* orthorhombic Ba-Ca-Ag compound BaCaAg₃ (Cmcm): r2SCAN meta-GGA magnetic moment 0.0 μ_B/atom
* trigonal Fe-Co-Ni compound Fe₃Co₄Ni₃ (P3m1): optB86b-vdW magnetic moment 1.6 μ_B/atom
* rhombohedral Y-Co-Ni compound Y₂Co₅Ni₁₂ (R3̄m): r2SCAN meta-GGA magnetic moment 0.8 μ_B/atom
* monoclinic potassium cerium mercury sulfide K₃Ce₂HgS₆ (C2/m): r2SCAN+rVV10 magnetic moment 0.0 μ_B/atom
* cubic Mn-Ag compound MnAg₇ (Fm3̄m): r2SCAN meta-GGA magnetic moment 0.0 μ_B/atom
* TaCr2B6 (P6/mmm): r2SCAN meta-GGA magnetic moment 0.0 μ_B/atom
* orthorhombic palladium mercury telluride Pd₃Hg₅Te (Ima2): r2SCAN+rVV10 magnetic moment 0.0 μ_B/atom
* monoclinic copper magnesium bromide CuMgBr₄ (C2/m): r2SCAN+rVV10 magnetic moment 0.0 μ_B/atom